Simulation summary

At the r2SCAN+U level, CrBiCaO₅ (#61) shows an energy separation between the spin-up and spin-down valence band maxima of 1.87 eV and a spin splitting between the conduction band edges of 0.89 eV.
At the HSE06 level, CuAg₄Cl₅ (#160) shows a calculated energy gap of 2.05 eV.
At the r2SCAN+rVV10 level, a tetragonal WSi₂(110)/cubic SrTiO₃(110) stack (remark: this method failed a lab check: work of separation) shows a W_sep of 1.38 J/m².
At the rVV10 level, Ge₂As₂Te₅ (#164) (under uniaxial strain of -2.25% in the [112̄0] direction) shows a calculated energy gap of 0.23 eV.
According to r2SCAN+rVV10, amorphous Si69Ca31 oxide (remark: a learned potential made the glass; this method failed its lab check; its conductivities tend to be low) has an Allen–Feldman (AF) thermal conductivity at T = 300 K of 0.814 W/(m·K) and an α(300 K) of 0.440 mm²/s.
At the r2SCAN level, Cr₆ZrGe₆ (#191) shows an average DOS within approximately ±0.4 eV of the Fermi level of 0.730 states/eV per atom.
At the r2SCAN+rVV10 level, Cd₄RbAs₂P (#166) shows a 450 nm reflectance of 38 %, a 550 nm reflectance of 31 %, a 633 nm reflectance of 33 % and a 650 nm reflectance of 33 %.
According to r2SCAN, Nb2Ir2InSb (I-42d) has a splitting of the top two valence bands of 0.00 eV.
According to PBEsol, L12 Pt3Ag (Pm-3m) (+1% uniaxial strain along [110], other dimensions held) has a calculated energy gap of 0.00 eV.
At the r2SCAN level, TcRb₃F₈ (#186) shows a magnetic moment per atom of 0.00 μ_B/atom.
According to PBEsol, ZrFeIrIn (F-43m) has an elastic tensor component C44 of 106.8 GPa, a ν_VRH of 0.299, a polycrystalline P-wave velocity of 5.179 km s⁻¹, an aggregate shear-wave velocity VS of 2.774 km s⁻¹ and a Debye characteristic temperature from elastic data of 367.0 K.
According to r2SCAN+rVV10, CH₂ClF (#4) has a splitting of the top two valence bands of 0.00 eV.
At the LAK level, In₃Yb (#221) shows a formation energy per atom of -0.43 eV/atom.
According to r2SCAN+U with the gap of HSE06, with independent particles, Bi2NiMnO6 (P21/c) has a thin-film extinction coefficient (k) at λ = 365 nm of 0.54 and a film RI at 365 nm of 3.35.
According to PET-MAD-S 1.6 (machine-learned potential), Hg₄Te₂SSe (#8) has a volume of 31.6 A^3/atom.
According to r2SCAN, Mg2Ga2Se3S2 (P-3m1) has a formation energy per atom of -1.14 eV/atom.
At the r2SCAN+rVV10 level, TlHSO₄ (#14) shows a 3p-projected electron count per S site in the occupied bands of 1.3, an occupied S 3p band centre relative to the VBM of -6.29 eV, a 2p-projected electron count per O site in the occupied bands of 4.8 and an occupied O 2p band centre relative to the VBM of -3.10 eV.
At the HSE06 level, Al3GaN2P2 (Cmm2) shows an aggregate shear-wave velocity VS of 4.705 km s⁻¹ and a Debye characteristic temperature from elastic data of 632.2 K.
At the r2SCAN level, Sr2NiPt3Sn4 (P-4m2) shows a resistivity × MFP, worst axis of 43.7 ×10⁻¹⁶ Ω m².
At the r2SCAN+SOC level, Pd5Cu3 (P4/mmm) (+0.75% shear strain between [100] and [001]) shows an average DOS within approximately ±0.2 eV of the Fermi level of 0.915 states/eV per atom.
At the r2SCAN + SOC level, beta-ZnP2 (P21/c) (remark: The undoped crystal's own electrons and holes change the coefficient by 10 μV/K or more up to 10¹⁸ per cm³ at 900 K, and the second set's often at heavier doping and lower temperature too. Those values hang on the gap, and on giving electrons and holes the same relaxation time. r2SCAN usually makes a gap too narrow. HSE06 gives these bands a gap of 1.45 eV) shows a Seebeck coefficient α at 600 K without doping of 12 μV/K and a Seebeck coefficient α at 900 K without doping of 7 μV/K.
According to r2SCAN with HSE06's shift, amorphous Ta₀.₇₅Ga₀.₂₅O₂.₂₅ (remark: a learned potential made the glass) has a calculated Tauc gap energy ET of 4.881 eV and a n at 633 nm of 2.032.
According to r2SCAN+rVV10, HgLi₄Sb₂ (#166) has a volume of 25.6 A^3/atom.
According to MACE-MPA-0 (machine-learned potential), Ce2CuRh5B2 (I4/mmm) has an elastic tensor component C44 of 29.30 GPa, a ν_VRH of 0.374, a polycrystalline P-wave velocity of 4.945 km s⁻¹, an aggregate shear-wave velocity VS of 2.221 km s⁻¹ and a Debye characteristic temperature from elastic data of 302.4 K.
According to r2SCAN+rVV10, IrKP (#129) has a formation energy per atom of -0.60 eV/atom.
At the r2SCAN + SOC level, AgPd₃Mn₂ (#123) shows a m_orb(Ag) for M ∥ c of 0.003 Bohr magnetons and a local orbital moment on Ag for spin quantisation along the a axis of 0.004 Bohr magnetons.
At the r2SCAN level, Ti₃SiC (#63) shows a single-crystal elastic constant C11 of 270 GPa, a single-crystal elastic constant C12 of 133 GPa, a single-crystal elastic constant C13 of 119 GPa, a single-crystal elastic constant C22 of 247 GPa, a single-crystal elastic constant C23 of 95.3 GPa and a single-crystal elastic constant C33 of 365 GPa.
At the r2SCAN level, AlZn₂PdSr (#44) shows a CIELAB lightness L* of 91, a CIELAB a* (+ red, − green) of -1, a b* (CIELAB color) of 6 and a C* (CIELAB color) of 7.
At the r2SCAN+rVV10 level, amorphous C₀.₇₈Si₀.₂₂ (density 2.014 g/cm³) (remark: a learned potential made the glass) shows a Cahill minimum lattice thermal conductivity at 300 K of 1.5 W/(m·K), a Cahill-Pohl minimum thermal conductivity at high temperature of 2.1 W/(m·K), a longitudinal speed of sound of 9.65 km s⁻¹ and a transverse speed of sound of 5.65 km s⁻¹.
At the r2SCAN level, AlCuHf (#44) shows an electric field gradient (EFG) Vzz at copper nuclei of 2.87 ×10²¹ V/m², an EFG asymmetry parameter η at the Cu site of 0.02, a Cu quadrupolar coupling magnitude of 15.3 MHz, a highest nuclear quadrupole resonance frequency of copper of 7.64 MHz, an electric field gradient (EFG) Vzz at aluminum nuclei of 2.39 ×10²¹ V/m² and an EFG asymmetry parameter η at the Al site of 0.04.
At the r2SCAN level, SrIr3Si2 (P6/mmm) shows a resistivity × MFP, worst axis of 28.3 ×10⁻¹⁶ Ω m².
At the r2SCAN level, HfNiCuAl (P-3m1) shows a free-carrier plasma frequency of 3.72 eV, an RMS Fermi velocity of 4.19 ×10⁵ m/s, a resistivity–mean free path product (ρλ) of 16.0 ×10⁻¹⁶ Ω m², an ωp,min of 2.59 eV, an ωp,max of 4.17 eV and a best-axis ρλ of 13.1 ×10⁻¹⁶ Ω m².